First-principles data

| compound | space group | theory | upper edge divided by lower edge of the lowest-frequency gap in the r2SCAN phonon spectrum (set to 1 without a gap) | r2SCAN zero-point vibrational energy [meV per atom] | vibrational contribution to the entropy at 298 K using the r²SCAN functional [J/(mol K)] |
|---|---|---|---|---|---|
| Heusler Pd2HfAl | Fm-3m | r2SCAN, harmonic | 1.54 | 24.9 | 162.8 |